First-principles data

Calculations on W4Mo (I4/m) with GGA-PBE yield a unit cell volume of 160.9 Å³, a number of formula units Z of 2 and a volume per atom of 16.09 Å³. Calculations on Si3C2Ge (Cm) with GGA-PBEsol yield a volume of the unit cell of 311.3 Å³ and a number of atoms in the cell of 24. Calculations on Na2Mn2F7 (Imm2) with PBE+U yield a unit cell volume (Z = 4) of 613.8 Å³ and a volume per atom of 13.95 Å³. Calculations on MoCo (#51) with WC yield a unit cell volume (4 atoms) of 50.16 Å³ and a volume per atom of 12.54 Å³. Calculations on NiC2N2H4S4 (#14) with r2SCAN+rVV10 yield a cell volume V (52 atoms) of 734.2 Å³. With GGA-PBEsol, we obtain for SrRu2TiO6 (#123) (remark: doubtful) a conventional cell volume of 113.5 Å³ and a number of atoms in the cell of 10. With HISS+SOC, we obtain for Ti6Ge2Ta (#189) a unit cell volume (Z = 1) of 151.5 Å³. With GGA-PBEsol, we obtain for Nb2Co8NiGa (#156) a unit cell volume (12 atoms) of 139.5 Å³. With BEEF-vdW, we obtain for LiHfCu4 (#216) a unit cell volume of 342.3 Å³, a number of formula units Z of 4 and a volume per atom of 14.26 Å³. With r2SCAN+rVV10, we obtain for ZnHfN2 (#156) a unit-cell volume (Z = 1) of 47.80 Å³ and a volume per atom of 11.95 Å³. With GGA-PBEsol, we obtain for InAuNiSn (#156) a volume of the conventional unit cell of 76.79 Å³ and a number of formula units Z of 1. Calculations on Ac2FePuO8 (#2) with r2SCAN+U yield a unit-cell volume of 182.9 Å³, a number of formula units Z of 1 and a volume per atom of 15.24 Å³. With r²SCAN, we obtain for HfZrAs4 (P21/m) a cell volume of 228.1 Å³, a number of formula units Z of 2 and a volume per atom of 19.01 Å³. Calculations on Y3AsSe6 (#36) with r2SCAN+rVV10 yield a cell volume of 1042 Å³ and a number of atoms in the cell of 40. Calculations on LiAgCoF6 (P42nm) with r²SCAN yield a volume of the unit cell of 213.8 Å³ and a number of formula units Z of 2. With HSE06, we obtain for CdIr2Sn2 (#164) a volume of the conventional unit cell (5 atoms) of 96.22 Å³.